First-principles data

AuBaIn₂ (#63) by DFT-r2SCAN → mean Bader charge (Ba) 1.25 e, mean Bader charge (Au) -1.20 e, mean Bader charge (In) -0.02 e
SrZn3Sn3 (R-3m) by DFT-r2SCAN → mean Bader charge (Sr) 1.35 e, mean Bader charge (Zn) -0.06 e, mean Bader charge (Sn) -0.39 e
C₁₄H₁₀Br₂Cu₂N₄ (#14) by r2SCAN+rVV10 → mean Bader charge (Cu) 0.71 e, mean Bader charge (C) 0.14 e, mean Bader charge (N) -0.76 e, mean Bader charge (H) 0.09 e, mean Bader charge (Br) -0.63 e
Br₄OW (#87) by r2SCAN+rVV10 → mean Bader charge (W) 2.45 e, mean Bader charge (O) -1.07 e, mean Bader charge (Br) -0.35 e
O₁₀P₂PbV₂ (#14) by r2SCAN+U → mean Bader charge (Pb) 1.57 e, mean Bader charge (V) 2.19 e, mean Bader charge (P) 3.88 e, mean Bader charge (O) -1.37 e
AsSeTb (#62) by DFT-r2SCAN → mean Bader charge (Tb) 1.80 e, mean Bader charge (As) -0.56 e, mean Bader charge (Se) -1.24 e
Ir₂Ni (#71) by DFT-r2SCAN → mean Bader charge (Ni) 0.27 e, mean Bader charge (Ir) -0.14 e
AsMgRu (#189) by DFT-r2SCAN → mean Bader charge (Mg) 1.65 e, mean Bader charge (Ru) -0.60 e, mean Bader charge (As) -1.06 e
AmEuO₈V₂ (#119) by DFT-r2SCAN → mean Bader charge (Eu) 2.11 e, mean Bader charge (Am) 2.32 e, mean Bader charge (V) 2.26 e, mean Bader charge (O) -1.12 e
CeLiSe₄Sr₂ (#10) by r2SCAN+rVV10 → mean Bader charge (Li) 0.92 e, mean Bader charge (Sr) 1.49 e, mean Bader charge (Ce) 1.81 e, mean Bader charge (Se) -1.43 e
KO₃PtSr (#12) by DFT-r2SCAN → mean Bader charge (K) 0.83 e, mean Bader charge (Sr) 1.59 e, mean Bader charge (Pt) 1.04 e, mean Bader charge (O) -1.15 e
AgCl₄Re (#2) by r2SCAN+rVV10 → mean Bader charge (Ag) 0.64 e, mean Bader charge (Re) 1.35 e, mean Bader charge (Cl) -0.50 e